Compound & Space group & Method & Result \\
\hline
KCN & Pmmn & r2SCAN meta-GGA & cell volume 135.4 Å³; number of formula units Z 2 \\
Rh$_{2}$CoYB & P4/mmm & r2SCAN meta-GGA & cell volume 69.70 Å³; number of atoms in the cell 5 \\
Cu$_{2}$CaF$_{8}$ & I422 & r2SCAN meta-GGA & cell volume (Z = 2) 290.2 Å³ \\
RhCa$_{2}$Si & Amm2 & r2SCAN meta-GGA & cell volume 193.3 Å³; number of atoms in the cell 8 \\
SnAg & Cmcm & DFT (PBEsol) & cell volume 171.3 Å³; number of atoms in the cell 8 \\
cadmium selenide & R$\bar{3}$m & rev-vdW-DF2 & cell volume (hexagonal axes) 328.5 Å³; number of formula units Z 6 \\
PtNb$_{2}$Si$_{2}$ & Immm & MACE-MPA-0 (machine-learned potential) & cell volume 151.9 Å³; number of atoms in the cell 10 \\
high-pressure delta-vanadia & - & PET-OMat-S+D3(BJ) (machine-learned potential) & cell volume (Z = 4) 290.5 Å³ \\
Pt$_{3}$Zn$_{2}$Si & R$\bar{3}$m & PET-OMAD-S (machine-learned potential) & cell volume (hexagonal axes, Z = 3) 273.4 Å³ \\
Al$_{4}$Co & R$\bar{3}$m & DFT (PBEsol) & cell volume (hexagonal axes) 217.0 Å³; number of atoms in the cell 15 \\
niobium pentaiodide & P$\bar{1}$ & r2SCAN+D3(BJ) & cell volume 467.6 Å³; number of atoms in the cell 12; volume per atom 38.97 Å³ \\
CdAgLiSiSe$_{3}$Te & P1 & r2SCAN+SOC & cell volume (Z = 1) 209.6 Å³ \\